We ran r²SCAN with HSE06 band edges on interstitial Mg in Mg6TiO8 in Fm-3m, no. 225 (remark: further charges may be stable) and found that its unpaired electrons (charge +2) is 0.00 and its unpaired electrons (charge +1) is 1. We ran r²SCAN+rVV10 on C18H14N2O5 in Cmc21, no. 36 and found that its distance to the next valence band is 0.00 eV.